We ran OFR2 on monoclinic Pt2SnZrSe8 in #12 (remark: doubtful: it includes the strain energy of another functional's geometry) and found that its relative energy E_rel (reference: P2/m ordering) is -16.68 meV per atom.

We ran PET-OMat-S (machine-learned potential) on HfTiTe4 in P2/c (remark: doubtful: it includes the strain energy of another functional's geometry) and found that its relative energy E_rel (reference: P2/m ordering) is -0.601 meV per atom.